Crystal  Space group  Case  Theory  Remark  Result  measured
orthorhombic Ti$_{3}$SiC  Cmcm  (010) surface plane, terminated by 2 Si over 2 Ti  r²SCAN  -  work function 5.10 eV  -
monoclinic Tl$_{2}$CS$_{3}$  C2/c  -  HSEsol  -  formation energy -0.07 eV per atom  Tl2CS3 (phase not stated): formation enthalpy = -87.9 kJ/mol, or -0.152 eV/atom (298 K)
corundum (Al$_{2}$O$_{3}$)  -  oxygen interstitial adjacent to a substitutional lanthanum impurity at the aluminum site  HSE06  the host may rearrange around O_i(+2)  E$_{b}$ (Fermi energy at the valence band edge, isolated defects minus complex) 0.11 eV  -
orthorhombic GaAlN$_{2}$  Pmc2$_{1}$  carriers: holes  a model fitted to full electron-phonon transport (PBEsol, on bands fitted to HSE06's, with spin-orbit coupling)  -  peak directionally averaged thermoelectric power factor for holes, predicted by a model fit to full matrix elements 25 μW/(cm K²)  -
triclinic La$_{7}$V$_{8}$O$_{24}$  P1  -  r²SCAN  -  formation energy -3.24 eV per atom  -
rhombohedral CaSn(BO$_{3}$)$_{2}$  R$\bar{3}$  -  GW (G₀W₀@r2SCAN)  -  calculated band gap 7.03 eV  -
tetragonal Fe$_{4}$CoGa  P4/mmm  -  r2SCAN with spin–orbit coupling  -  net spin magnetization 2.00 T  -
tetragonal Pb$_{3}$AsClBr$_{2}$  P4/mmm  -  GGA-PBEsol  doubtful: differences from other cells or methods may come from unequal k-meshes, smearings or other settings  B$_{0}$ 40 GPa  -
orthorhombic Y$_{2}$Se$_{3}$  Fddd  (001) surface plane  r2SCAN+rVV10  -  surface energy σ 0.65 J m⁻²  -
FeCo4Ga  P3m1  -  r²SCAN  -  calculated band gap 0.00 eV  -
BaCuInSe3  Cmcm  -  r2SCAN+rVV10  -  pressure coefficient of the band gap dE_g/dP 46.9 meV/GPa; calculated dE_g/d ln V -2.42 eV; calculated volume deformation potential of the minimum direct band gap -2.42 eV; bulk modulus (K) 51.5 GPa  -
tetragonal ReAlGe  I4mm  at 600 K  r²SCAN  -  wavenumber below which modes carry 50% of the heat in a polycrystal with 100 nm grains 112 cm⁻¹; wavenumber below which modes carry 90% of the heat in a polycrystal with 100 nm grains 173 cm⁻¹  -
Cs3AlF6  I4/mmm  -  LDA  -  formation energy -3.31 eV per atom  -
TiTeSe2O8  Ibca  -  r2SCAN+rVV10  -  ρ$_{calc}$ 4.79 g/cm3; energy above the lowest-energy combination of other phases 53 meV per atom; cohesion energy 4.45 eV per atom  -
cubic TiFe$_{4}$In  F$\bar{4}$3m  +2.4% biaxial strain in the (111) plane  OFR2  doubtful  N(E) within ~0.2 eV of E$_{F}$ 0.625 states/eV per atom; spin polarization near the Fermi level 10.51 %; maximum local spin moment 1.965 μB  -
tetragonal LuTi$_{2}$Ga$_{4}$  I4/mmm  +1.2% uniaxial strain along [001]  rMS-RPBEl  -  N(E) within ~0.2 eV of E$_{F}$ 0.785 states/eV per atom; strain energy per atom 1.320 meV per atom; uniaxial stress (+ tensile, − compressive) 1.974 GPa  -